Computed values

When SrBiO2I (#12) is calculated with r²SCAN+rVV10, the unit-cell volume is 454.2 Å³ and the number of formula units Z is 4.

We ran SevenNet-l3i5 (machine-learned potential) on Ba3SrTa2O9 (#164) and found that its conventional cell volume (15 atoms) is 241.7 Å³.

We ran r2SCAN on YMnGa2 (#63) and found that its cell volume is 300.0 Å³ and its number of formula units Z is 4.

We ran LDA on NaCdBi (F-43m) and found that its unit cell volume (Z = 4) is 335.3 Å³.

When W3Mo2N5 (#38) is calculated with PET-OMat-S (machine-learned potential), the volume of the unit cell is 205.7 Å³, the number of formula units Z is 2 and the volume per atom is 10.28 Å³.

We ran r2SCAN on Ca3B2P4 (#15) and found that its unit-cell volume (36 atoms) is 670.0 Å³.

When Ti (Im-3m) is calculated with MACE-MPA-0 (machine-learned potential), the unit-cell volume (2 atoms) is 33.98 Å³ and the volume per atom is 16.99 Å³.

When LaTi2Zn (#99) is calculated with HSE03+SOC, the conventional cell volume is 83.57 Å³, the number of formula units Z is 1 and the volume per atom is 20.89 Å³.